{"compound": "amorphous Ge39As29Te32", "method": "r²SCAN+rVV10", "remark": "a learned potential made the glass", "harmonic heat capacity (500 K) [J/(g K)]": 0.270, "harmonic heat capacity (600 K) [J/(g K)]": 0.271}
{"compound": "tetragonal CaSi₂", "space_group": "I4₁/amd, #141", "method": "DFT-PBEsol", "density [g/cm³]": 2.662, "mean distance to the nearest neighbour [Å]": 2.547, "lattice constant a [Å]": 4.224, "lattice constant c [Å]": 13.46, "mean distance from Ca to its 12 nearest neighbours [Å]": 3.154, "expt.": "density = 2.58 g/cm³ (α-ThSi2 type, high-pressure high-temperature synthesised form, X-ray diffraction), a = 4.283, c = 13.53 Å (α-ThSi2 type)"}
{"compound": "P63mc AlN(11-20) on Fd-3m Si(110)", "method": "r²SCAN+rVV10", "work of separation [J/m²]": 2.28, "shortest distance across [Å]": 1.80, "interface dipole [eV]": -1.39}
{"compound": "non-crystalline BSiTiOx (B:Si:Ti = 54:31:15)", "method": "r²SCAN+rVV10", "remark": "a learned potential made the glass", "density [g/cm³]": 2.28}